[DFT-r2SCAN] layered LiRhO₂: density = 6.27 g/cm³, energy above competing phases = -15 meV/atom, cohesive energy = 4.60 eV/atom
[DFT-r2SCAN] LiNbO3-type LiOsO₃ in R3c: density = 8.33 g/cm³, energy above competing phases = -35 meV/atom, cohesive energy = 5.16 eV/atom